cubic ordered Hf₀.₁₂₅Ti₀.₈₇₅N in No. 225 was studied in r2SCAN, where its rms vibrational amplitude of hafnium along a single axis at T = 298 K equals 0.048 Å, its rms vibrational amplitude of titanium along a single axis at T = 298 K equals 0.060 Å and its rms vibrational amplitude of nitrogen along a single axis at T = 298 K equals 0.058 Å.
Within optB88-vdW, B2 NiAl in No. 221 is found to have an elastic constant C33 of 206 GPa, an elastic constant C44 of 110 GPa and an elastic constant C66 of 110 GPa. Experiment gives it a C44 of 116.8 GPa (single crystal).
Within HSE06, rhombohedral HgGeI₂ in No. 160 is found to have a calculated direct band gap of 2.32 eV, a calculated SOC-corrected band gap of 2.18 eV and a calculated minimum direct band gap with spin-orbit coupling of 2.18 eV.
tetragonal magnesium cadmium zinc selenide (MgCdZn₂Se₄) in No. 121 was studied in Boltzmann equation in r²SCAN+rVV10, where its relative coherence contribution to the lattice thermal conductivity at 300 K (BTE, r2SCAN) equals 1.52 %, its κ_ph anisotropy ratio (max/min, 300 K, r2SCAN-BTE) equals 1.11, its smallest principal value of the lattice thermal conductivity tensor at 300 K from the Boltzmann transport equation with r²SCAN equals 6.58 W/m·K, its average relative linewidth ⟨Γ/ω⟩ at 300 K from the r2SCAN phonon Boltzmann equation equals 1.12 % and its average lattice thermal conductivity at 300 K (r2SCAN+rVV10) equals 7.07 W/m·K.